TlGeP in P3m1 by DFT-LDA -> lowest optical phonon frequency at Γ (imaginary shown as negative) 32.15 cm-1
Nd2SiO4Se in Pbcm by r2SCAN meta-GGA (remark: 4f levels left out) -> calculated bandgap 3.11 eV